First-principles data

NaLaO₂ (R3̄m, rhombohedral); PBE+U; unit cell volume (hexagonal axes, Z = 3): 197.6 Å³
SnGeSb₂SeTe₄ (Cm, monoclinic); GGA-PBEsol; unit cell volume: 541.7 Å³; number of formula units Z: 2